Calculated properties

With r2SCAN meta-GGA, we obtain for LaNbO4 in I41/a a volume of the unit cell of 338.8 Å³, a number of atoms in the cell of 24 and a volume per atom of 14.12 Å³.